r2SCAN shifted to the HSE06 gap predicts that La3BeScS7 (P6_3, #173) has a n_∞ of 2.50, an ion-clamped dielectric constant of 6.26, a RI at 589 nm of 2.72, a birefringence Δn at long wavelengths of 0.004, a 589 nm birefringence of 0.043 and a threshold energy for direct absorption of 1 per micrometer of 2.02 eV.

r2SCAN shifted to the HSE06 gap with spin–orbit coupling predicts that high-temperature monoclinic bismuth orthophosphate has a n_∞ of 1.96, an ion-clamped dielectric constant of 3.85, a RI at 589 nm of 2.01, a birefringence Δn at long wavelengths of 0.092, a 589 nm birefringence of 0.098 and a V_d of 28.

r2SCAN shifted to the HSE06 gap gives GaIrSe3 (Pnma, #62) a n_∞ of 2.86, an ion-clamped dielectric constant of 8.20, a RI at 589 nm of 3.20, a birefringence Δn at long wavelengths of 0.217, a 589 nm birefringence of 0.250 and a threshold energy for direct absorption of 1 per micrometer of 2.60 eV.

r2SCAN shifted to the HSE06 gap predicts that RaPb3O4 (P-62c, #190) has a n_∞ of 2.24, an ion-clamped dielectric constant of 5.02, a RI at 589 nm of 2.37, a birefringence Δn at long wavelengths of 0.026, a 589 nm birefringence of 0.022 and a V_d of 12.